Computed values

## gray As [R-3m]
WC+SOC results
calculated band gap: 0.00 eV
experiment: As (amorphous): band gap 1.18 eV (300 K)

## cubic RuRhAlSi [F4̄3m, no. 216], (110)-oriented surface, thickness t = 10.4 Å
DFT (PBEsol) results
density of states within about 0.2 eV of the Fermi level: 0.366 states/eV per atom